MACE-MPA-0 (machine-learned potential) predicts that orthorhombic tridymite (SiO2) in No. 20 has a volume of the conventional unit cell of 379.1 Å³ and a number of formula units Z of 8.

r2SCAN gives Al3BP4 in No. 215 a volume of the conventional unit cell of 145.4 Å³, a number of formula units Z of 1 and a volume per atom of 18.17 Å³.

PBEsol predicts that HfV2Si3 in Cmmm has a volume of the conventional unit cell (Z = 2) of 168.7 Å³.

r²SCAN+rVV10 predicts that SnSbTe3 in No. 148 has a volume of the conventional unit cell (hexagonal axes) of 1043 Å³, a number of atoms in the cell of 30 and a volume per atom of 34.77 Å³.

PBEsol predicts that Ru3Mo in No. 194 has a volume of the conventional unit cell of 110.2 Å³ and a number of atoms in the cell of 8.

EAM (force field) gives Al2CuTi in No. 166 a volume of the conventional unit cell (hexagonal axes, Z = 6) of 381.0 Å³.

r²SCAN+rVV10 predicts that WInBiSe5 in No. 143 has a volume of the conventional unit cell of 835.8 Å³ and a number of formula units Z of 4.

r2SCAN gives In4CuPt in No. 123 a volume of the conventional unit cell of 128.3 Å³ and a number of formula units Z of 1.

TM gives Sn2Ru2Sr in No. 139 a volume of the conventional unit cell of 225.0 Å³ and a number of atoms in the cell of 10.

PBE predicts that SnGe7 in No. 25 has a volume of the conventional unit cell of 204.4 Å³ and a number of formula units Z of 1.

PET-MAD-S 1.6 (machine-learned potential) gives SnInAg4Sb2 in No. 25 a volume of the conventional unit cell (Z = 1) of 181.0 Å³ and a volume per atom of 22.63 Å³.

r2SCAN predicts that GaAl2N2P in Cm has a volume of the conventional unit cell (12 atoms) of 164.2 Å³.

PET-OMat-S (machine-learned potential) predicts that In8P7Sb in No. 8 has a volume of the conventional unit cell of 882.5 Å³, a number of formula units Z of 2 and a volume per atom of 27.58 Å³.

PET-OMat-S (machine-learned potential) predicts that cubic Ag2O in Pn-3m has a volume of the conventional unit cell of 111.4 Å³ and a number of formula units Z of 2.

r2SCAN predicts that FrAmO11N3 in No. 167 has a volume of the conventional unit cell (hexagonal axes, 96 atoms) of 1618 Å³ and a volume per atom of 16.85 Å³.

HISS predicts that GaIn5As2Sb4 in No. 5 has a volume of the conventional unit cell of 744.6 Å³ and a number of formula units Z of 2.

B3LYP predicts that Al8Ga3BP12 in No. 1 has a volume of the conventional unit cell (Z = 1) of 483.6 Å³ and a volume per atom of 20.15 Å³.

r2SCAN predicts that HfInLiO4 in No. 74 has a volume of the conventional unit cell (Z = 4) of 362.3 Å³ and a volume per atom of 12.94 Å³.

LDA predicts that Ca6SiGeN2 in No. 225 has a volume of the conventional unit cell of 824.5 Å³, a number of formula units Z of 4 and a volume per atom of 20.61 Å³.

optB88-vdW predicts that HfCd6O8 in No. 225 has a volume of the conventional unit cell of 851.3 Å³ and a number of atoms in the cell of 60.

HSE06+D3(BJ) gives MgGa2Te4 in R-3m a volume of the conventional unit cell (hexagonal axes) of 611.9 Å³, a number of atoms in the cell of 21 and a volume per atom of 29.14 Å³.

PBEsol gives NbInO4 in No. 65 a volume of the conventional unit cell (Z = 2) of 147.9 Å³.

PBEsol gives Sn2SeS in No. 141 a volume of the conventional unit cell of 400.4 Å³ and a number of formula units Z of 4.

PBE+D3(BJ) predicts that SbSeI in Pnma has a volume of the conventional unit cell of 368.5 Å³ and a number of atoms in the cell of 12.